Simulation summary

Ni3N (P6322), element: Ni / r2SCAN, with a core hole / mean Ni 2p3/2 binding energy with a core hole: 852.44 eV / range of the Ni 2p3/2 binding energies over the sites: 0.00 eV